Calculated properties

I4/mmm MoSi2(001) on I4/mmm Bi2O2Se(103) was studied in r2SCAN+rVV10 (remark: this method failed a lab check: work of separation), where its work of separation equals 1.79 J/m².

Eu-151 Moessbauer spectrometry of EuVSi2O7 (C2, No. 5) was studied in r²SCAN, where its europium isomer shift referenced to EuF3 equals -3.6 mm/s.

MoPt2GeSi2 (Pmc21, No. 26) was studied in r²SCAN, where its R at λ = 450 nm equals 46 %, its R at λ = 550 nm equals 44 %, its R at λ = 633 nm equals 47 % and its R at λ = 650 nm equals 48 %.

Within r2SCAN+U, cobalt metavanadate (C2/c, No. 15) is found to have a ⟨q_Bader⟩(Co) of 1.52 e, a ⟨q_Bader⟩(V) of 2.31 e and a ⟨q_Bader⟩(O) of -1.02 e.

Within r2SCAN+U, Mn5Sb(PO4)6 (P1) is found to have a net magnetization of 0.17 μB/atom.

Ta2Ni2Ru (P4/mbm, No. 127) was studied in r²SCAN, where its ⟨q_Bader⟩(Ta) equals 1.39 e, its ⟨q_Bader⟩(Ni) equals -0.99 e and its ⟨q_Bader⟩(Ru) equals -0.80 e.

W2OF8 (P1) was studied in r2SCAN+U+rVV10 and HSE06, where its frequency of the highest polar LO mode equals 925 cm-1.

Within r2SCAN+rVV10, Fr2S3 (Cmc21, No. 36) is found to have an average electron effective mass of 0.65 m₀.

TiAl2/AlP(110) was studied in r²SCAN, where its γ_int equals 1.37 J/m².

Within r²SCAN, PdPt4Cu4 (I4/mmm) is found to have a C11 of 324 GPa, a C12 of 127 GPa, a C13 of 181 GPa, a C33 of 272 GPa, a C44 of 87.9 GPa and a C66 of 35.3 GPa.

Fe2Rh5Sn (Pbam, No. 55) was studied in r2SCAN+SOC, where its MAE per unit volume equals 0.48 MJ/m³, its E_MCA equals 0.17 meV per magnetic atom, its magnetic anisotropy field HK equals 1.2 T, its κ (magnetic hardness) equals 0.80, its upper bound on (BH)_max equals 184 kJ/m³ and its spin magnetization equals 0.96 T.

KAgScBr6 (C2) was studied in r2SCAN+rVV10, where its distance to the convex hull equals 52 meV atom⁻¹, its cohesive energy per atom equals 3.29 eV atom⁻¹ and its density equals 3.85 g/cm^3.

A 2D sheet of lead(II) iodide (in-plane εxx = εyy = -1%) was studied in GGA-PBEsol, where its CBM depth below vacuum equals 3.78 eV.

ZnIn2Se3S (P1, No. 1) was studied in r2SCAN and r2SCAN+rVV10 (remark: signs depend on the cell's orientation), where its Pockels tensor component r63 equals -4.01 pm/V, its Pockels tensor component r52 equals -3.49 pm/V, its Pockels tensor component r41 equals -3.46 pm/V, its Pockels tensor component r53 equals 0.50 pm/V, its Pockels tensor component r31 equals 0.34 pm/V and its Pockels tensor component r13 equals 0.27 pm/V.

ScCoAl4 (Cmcm) was studied in r²SCAN, where its absorptive part of the interband relative permittivity at 3 eV equals 18 and its absorptive part of the interband relative permittivity at 5 eV equals 9.7.

Sr2IrCu3Ge4 (P-4m2, No. 115) was studied in r²SCAN, where its mean atomic volume equals 18.5 Å³ per atom.

Within r2SCAN+SOC, Fe5Co3 (Im-3m, No. 229) is found to have a m_orb(Co) for M ∥ a of 0.060 Bohr magnetons.

Ba3Mg3Ag8 (Immm, No. 71) was studied in r²SCAN, where its bare intraband plasma frequency ħω_p equals 3.68 eV, its smallest principal Drude plasma energy ħω_p equals 3.14 eV, its lowest-energy plasmon equals 7.96 eV, its −Re(ε)/Im(ε) at a wavelength of 633 nm equals 0.96, its solar energy absorption of an opaque layer equals 29 % and its light transmittance τv of a 10 nm layer equals 36 %.

Within r2SCAN+SOC, n-type carriers in lithium magnesium orthosilicate (P21/c, No. 14) is found to have a S (300 K, doping 1e+18 cm⁻³) of -407 uV/K, a S (300 K, doping 1e+19 cm⁻³) of -216 uV/K and a S (300 K, doping 1e+20 cm⁻³) of -69 uV/K.

amorphous Hf90Mg10 oxynitride with 15% N was studied in r²SCAN (remark: a learned potential made the glass), where its total dielectric constant (electronic + ionic) equals 20.563.

Y3Zn9In2 (Immm) was studied in r²SCAN, where its calculated energy gap equals 0.00 eV.

KGaSe2 (C2/c, No. 15) was studied in GGA-PBEsol (remark: without LO-TO splitting), where its ω_max(Γ) equals 280 cm-1.

The Si self-interstitial (Si_i) in pseudowollastonite-type strontium metasilicate was studied in HSE (remark: further charges may be stable), where its charge-state transition level (4+/2+) referenced to the VBM equals 2.65 eV, its charge-state transition level (4+/2+) under the CBM equals 3.77 eV, its charge-state transition level (2+/+) referenced to the VBM equals 4.57 eV, its charge-state transition level (2+/+) under the CBM equals 1.85 eV, its charge-state transition level (+/0) referenced to the VBM equals 4.81 eV and its charge-state transition level (+/0) under the CBM equals 1.61 eV.

As measured, SnOF2 (cubic) has a density of 4.77 g/cm³. Within r2SCAN+rVV10, SnOF2 (Pca21, No. 29) (remark: elastically unstable) is found to have a density of 5.73 g/cm^3.

Within r²SCAN, FeTh2S5 (C2/c, No. 15) is found to have a Fe root mean square displacement (1D RMSD) at 0 K of 0.051 Å, a Th root mean square displacement (1D RMSD) at 0 K of 0.031 Å and a S root mean square displacement (1D RMSD) at 0 K of 0.051 Å.

Ti4ON (Fdd2) was studied in r²SCAN, where its shear modulus equals 111 GPa and its Young's modulus equals 282 GPa.

Within r2SCAN+rVV10 shifted to the HSE06 gap, Ag3BrCl4 (Cc, No. 9) is found to have a refractive index in the long-wavelength limit of 4.78, an ε_inf of 22.9, a 589 nm refractive index of 1.43, a zero-frequency electronic birefringence Δn(0) of 2.726, an optical anisotropy Δn (589 nm) of 0.312 and an optical absorption edge at 1 μm⁻¹ (direct transitions only) of 0.50 eV.

Within DFT-LDA, CaSn2Te3 (10-10) (P-3m1, No. 164) (slab thickness = 15.4 Å) is found to have a CBM depth below vacuum of 4.33 eV.

Within r2SCAN+rVV10 with HSE06 band edges, P63/mmc CaIn2P2(0001) on Pnma YF3(101) is found to have a VBM of CaIn2P2 relative to YF3 of 6.95 eV and a CBM of CaIn2P2 relative to YF3 of -2.22 eV.

Within r²SCAN, La6MgZn (I4/mmm, No. 139) is found to have a slope of ln(magnetic moment) vs. ln(volume) of 1.37 and a B of 30.5 GPa.

Within r²SCAN, LaAgO2 (R-3m, No. 166) is found to have a conduction-band density-of-states effective mass of 0.82 m₀, a NC (300 K) of 1.9e+19 cm^-3, a gap to the next-higher conduction band of 1.93 eV, a hole effective mass mp* of 3.7 m₀, a valence-band density-of-states effective mass of 18 m₀ and an effective density of states for holes at T = 300 K of 1.9e+21 cm^-3.

Interstitial Cu in AlF3 (Cmcm) was studied in r2SCAN with HSE06 band edges, where its ZPL position for hole capture by a center of charge 0 equals 6.93 eV, its Franck–Condon shift for hole capture at charge 0 equals 1.53 eV, its emission maximum assuming radiative hole capture by a center of charge 0 equals 5.40 eV and its spectral width of the emission at T = 300 K (h⁺ capture, initial q = 0) equals 0.73 eV.